Calculated properties

1. MgCo$_{5}$O$_{6}$ in Cm: rigid-ion Morse (force field) unit cell volume 287.8 Å³, number of atoms in the cell 24, volume per atom 11.99 Å³
2. Pb4Te3Se in Pm-3m: GFN1-xTB (tight binding) volume of the unit cell 233.6 Å³, number of formula units Z 1
3. Cs4Pt(N3)2 in I-42d: r2SCAN+rVV10 unit cell volume (Z = 4) 1164 Å³
4. InI2 in I41: DFT (PBE) cell volume V 1500 Å³, number of atoms in the cell 24, volume per atom 62.52 Å³
5. americium phosphide in R-3m: DFT (PBEsol) (remark: not the ground state) cell volume (hexagonal axes) 133.2 Å³, number of atoms in the cell 6
6. Cd$_{2}$ZnSe$_{3}$ in I-4m2: Stillinger-Weber (force field) volume of the conventional unit cell (Z = 2) 311.2 Å³, volume per atom 25.94 Å³
7. Cs2NiO3 in Cmcm: r2SCAN meta-GGA unit cell volume 525.8 Å³, number of formula units Z 4
8. RuOsP in Pnma: r2SCAN meta-GGA conventional cell volume 160.1 Å³, number of atoms in the cell 12
9. CsAg$_{2}$VS$_{4}$ in I-42m: DFT (PBE) cell volume 412.0 Å³, number of atoms in the cell 16
10. wurtzite GaAs in P63mc: PBE+D3(BJ) unit-cell volume (4 atoms) 93.59 Å³, volume per atom 23.40 Å³
11. ReSSe in P6$_{3}$mc: r2SCAN+rVV10 (remark: doubtful: it relaxed to a cell whose proportions differ from the given one's by over 8%) cell volume V (Z = 2) 117.4 Å³
12. Y$_{3}$GaO$_{6}$ in Cmc2$_{1}$: HSE06 hybrid DFT unit cell volume 528.4 Å³, number of atoms in the cell 40, volume per atom 13.21 Å³
13. Pt$_{2}$RhCu$_{9}$ in P4/mmm: PW91 unit-cell volume (Z = 1) 153.3 Å³, volume per atom 12.78 Å³
14. MgZnSeTe in Cc: PET-MAD-S 1.6 (machine-learned potential) volume of the conventional unit cell 441.2 Å³, number of formula units Z 4
15. Ir$_{3}$Ni in Pmmm: r2SCAN meta-GGA unit-cell volume (4 atoms) 53.49 Å³, volume per atom 13.37 Å³
16. CaPtAl$_{4}$ in Cmcm: r2SCAN meta-GGA unit cell volume 449.0 Å³, number of formula units Z 4